First-principles data

Cu₃AgCl₄ in C2/m by DFT-r2SCAN → density 4.11 g/cm^3, cohesion energy 3.01 eV atom⁻¹
ZnLiNaTe₂ in I4̄m2 by DFT-r2SCAN → ε_inf 6.08
NaCl-type CaSe, at a pressure of 1.5 GPa by optB88-vdW → volume per atom 25.3 Å^3/atom
FeCuAg₂O₄ in P2/m by r2SCAN+U → density 6.85 g/cm^3
tetragonal Ni₂BaAs₂ by r2SCAN+rVV10 → volume per atom 19.8 Å^3/atom
IBr in Cmcm by HSE06+D3 → formation enthalpy -0.06 eV atom⁻¹ [measured: IBr (Cmc21): formation enthalpy -2.5 kcal/mol (from solid iodine and liquid bromine, calorimetry)]
CrMn₂I₆ in Pnnm by r2SCAN+U+rVV10 → density 5.05 g/cm^3
hexagonal Na₃P in P6₃/mmc, +2% biaxial strain parallel to (0001) by DFT-r2SCAN (remark: without LO-TO splitting) → ω_max(Γ) 231 cm⁻¹
MgCd3B4O10 in P1 by r2SCANh → calculated VBM–CBM gap 3.99 eV
Al in Fm-3m, +0.75% biaxial strain in the (001) plane by PBE+D4 (remark: doubtful: the k-mesh, or the interpolation on it, may be too coarse) → ΔE vs. the undeformed cell 1.293 meV per atom, ⟨σ∥⟩ (tension positive) 1.661 GPa
GaY₂Ge₂ in P4/mbm by DFT-r2SCAN → bulk modulus B 74 GPa
BeV₂C₂ in R3̄m by DFT-r2SCAN → calculated VBM–CBM gap 0.00 eV